DFT results

Q: What does HSE give for Cs2MnP2O7 [Cm]?
A: The conventional cell volume is 488.6 Å³, the number of formula units Z is 2 and the volume per atom is 20.36 Å³.

Q: What does PET-OMat-S (machine-learned potential) give for Fe3CoPd2 [P3m1]?
A: The unit cell volume (Z = 1) is 78.06 Å³.

Task: estimate the OFR2 result for NbCo$_2$Cu [P4/mmm, #123].
Answer: cell volume (4 atoms) 47.76 Å³

Task: estimate the GFN1-xTB (tight binding) result for AlGaAs$_2$ [P3m1, #156].
Answer: volume of the conventional unit cell (4 atoms) 91.22 Å³

Task: estimate the MACE-MPA-0 (machine-learned potential) result for rhombohedral Cl3 Na1 Ni1 [R-3, no. 148].
Answer: unit-cell volume (hexagonal axes, Z = 6) 662.8 Å³

Q: What does r²SCAN give for Cu$_6$AlSn [P-6m2, #187]?
A: The unit-cell volume (8 atoms) is 104.4 Å³ and the volume per atom is 13.05 Å³.

Q: What does GGA-PBE give for LiTaRu$_2$ [Fm-3m, #225]?
A: The volume of the conventional unit cell (16 atoms) is 228.4 Å³ and the volume per atom is 14.27 Å³.

Q: What does r²SCAN give for Sc$_4$Ir$_3$ [R-3m, #166]?
A: The conventional cell volume (hexagonal axes) is 390.4 Å³ and the number of atoms in the cell is 21.

Task: estimate the PET-OMat-S (machine-learned potential) result for RhNiSi3Ge [Cm].
Answer: unit cell volume 178.7 Å³ and number of atoms in the cell 12

Q: What does r²SCAN give for ScIrPtSn [I-4m2, #119]?
A: The unit cell volume (Z = 2) is 135.2 Å³.

Task: estimate the r²SCAN result for ZrCoSi [P4/nmm].
Answer: volume of the conventional unit cell (Z = 2) 89.64 Å³

Task: estimate the GGA-PBEsol result for YGaCO [R-3m, #166].
Answer: conventional cell volume (hexagonal axes) 322.5 Å³ and number of atoms in the cell 24

Task: estimate the BEEF-vdW result for HfCuGa2 [Cmcm].
Answer: unit cell volume 260.1 Å³, number of atoms in the cell 16 and volume per atom 16.25 Å³

Q: What does rev-vdW-DF2 give for NbS2 [P-6m2]?
A: The unit cell volume (12 atoms) is 227.7 Å³.

Task: estimate the rev-vdW-DF2 result for Sn$_4$TiSe$_8$Te$_2$ [P3m1, #156].
Answer: conventional cell volume (Z = 1) 397.9 Å³ and volume per atom 26.53 Å³

Task: estimate the r²SCAN result for Sn4Ga2S [C2/m].
Answer: unit cell volume (14 atoms) 334.8 Å³